Calculated properties

DFT-r2SCAN run on IrRu2La5 [I4/mcm, #140] finished: lanthanum 5d occupation number per atom = 2.2, barycentre of the filled part of the La 5d band referenced to the Fermi energy = -1.98 eV, lanthanum 4f occupation number per atom = 0.2, barycentre of the filled part of the La 4f band referenced to the Fermi energy = -1.55 eV, ruthenium 4d occupation number per atom = 7.4, barycentre of the filled part of the Ru 4d band referenced to the Fermi energy = -1.89 eV
r2SCAN+rVV10 run on RuHCl5 [C2/c, #15] finished: ruthenium 4d occupation number per atom = 6.4, band center ε_4d − E_VBM of occupied Ru states = -2.99 eV, hydrogen 1s occupation number per atom = 0.5, band center ε_1s − E_VBM of occupied H states = -6.31 eV, chlorine 3p occupation number per atom = 5.3, band center ε_3p − E_VBM of occupied Cl states = -2.71 eV
DFT-r2SCAN run on In3PdRh2Mg3 [P-62m, #189] finished: rhodium 4d occupation number per atom = 8.6, barycentre of the filled part of the Rh 4d band referenced to the Fermi energy = -2.17 eV, palladium 4d occupation number per atom = 9.6, barycentre of the filled part of the Pd 4d band referenced to the Fermi energy = -3.43 eV, indium 5s occupation number per atom = 1.3, barycentre of the filled part of the In 5s band referenced to the Fermi energy = -6.10 eV
DFT-r2SCAN run on RbNa2Cu3As2 [R-3m] finished: rubidium 4p occupation number per atom = 6.0, band center ε_4p − E_VBM of occupied Rb states = -11.95 eV, copper 3d occupation number per atom = 9.8, band center ε_3d − E_VBM of occupied Cu states = -2.58 eV, arsenic 4s occupation number per atom = 1.7, band center ε_4s − E_VBM of occupied As states = -10.58 eV
r2SCAN+U run on Np2La2O9 [P-1, #2] finished: lanthanum 5d occupation number per atom = 1.0, band center ε_5d − E_VBM of occupied La states = -2.55 eV, lanthanum 4f occupation number per atom = 0.2, band center ε_4f − E_VBM of occupied La states = -1.56 eV, neptunium 6d occupation number per atom = 1.6, band center ε_6d − E_VBM of occupied Np states = -3.23 eV
r2SCAN+U run on In2UBr4Cl2 [C2/m] finished: bromine 4p occupation number per atom = 5.3, band center ε_4p − E_VBM of occupied Br states = -2.06 eV, chlorine 3p occupation number per atom = 5.3, band center ε_3p − E_VBM of occupied Cl states = -2.56 eV
r2SCAN+U run on Tl3SnV2F9 [P-3m1] finished: thallium 6s occupation number per atom = 1.9, band center ε_6s − E_VBM of occupied Tl states = -5.46 eV, thallium 6p occupation number per atom = 0.5, band center ε_6p − E_VBM of occupied Tl states = -6.20 eV, tin 5s occupation number per atom = 1.8, band center ε_5s − E_VBM of occupied Sn states = -5.19 eV
DFT-r2SCAN run on Ni4Pt2Ge [P1] finished: nickel 3d occupation number per atom = 8.8, barycentre of the filled part of the Ni 3d band referenced to the Fermi energy = -2.02 eV, platinum 5d occupation number per atom = 9.0, barycentre of the filled part of the Pt 5d band referenced to the Fermi energy = -3.91 eV, germanium 4s occupation number per atom = 1.5, barycentre of the filled part of the Ge 4s band referenced to the Fermi energy = -9.85 eV